Simulation summary

| compound | space group | functional | remark | net magnetic moment [μB per formula unit] |
|---|---|---|---|---|
| Heusler AlMn2V | Fm-3m | PBE | doubtful | 2.00 |
| ScLuSeS | R3m | r2SCAN | - | 0.00 |